Simulation summary

[PBEsol] BaSrZr2O6 [Pmm2]: volume of the unit cell (10 atoms) = 143.3 Å³, volume per atom = 14.33 Å³
[SevenNet-l3i5 (machine-learned potential)] V₂LuYO₈ [I-4, No. 82]: volume of the unit cell = 286.1 Å³, number of atoms in the cell = 24
[r2SCAN] Cs₃Fe₄P₄O₁₆ [P-4, No. 81]: volume of the unit cell = 494.9 Å³, number of formula units Z = 1, volume per atom = 18.33 Å³
[PET-OMat-S (machine-learned potential)] SnCu₂Ag [I-4m2, No. 119]: volume of the unit cell (8 atoms) = 129.5 Å³, volume per atom = 16.19 Å³
[PBEsol] SnBi₂FeO₆ [R3, No. 146]: volume of the unit cell (hexagonal axes, Z = 3) = 397.1 Å³
[PBEsol] CuGaSe2 [P-4m2]: volume of the unit cell (4 atoms) = 85.92 Å³
[PBEsol] Zn₂Au₉ [C2/m, No. 12]: volume of the unit cell = 362.8 Å³, number of atoms in the cell = 22, volume per atom = 16.49 Å³
[r2SCAN] ReInSr₂O₆ [P2₁/c, No. 14]: volume of the unit cell (Z = 2) = 264.0 Å³
[r2SCAN+rVV10] SrBi2Mo4O16 [C2/c]: volume of the unit cell = 1249 Å³, number of atoms in the cell = 92, volume per atom = 13.58 Å³
[r2SCAN+rVV10] P-aurous bromide: volume of the unit cell (Z = 4) = 218.8 Å³
[MEAM (force field)] Ni₇Fe₃Mn₂ [Fmmm, No. 69]: volume of the unit cell (Z = 4) = 550.5 Å³
[PBEsol] Pb₄BeSSe₄ [R3m, No. 160]: volume of the unit cell (hexagonal axes, 30 atoms) = 921.4 Å³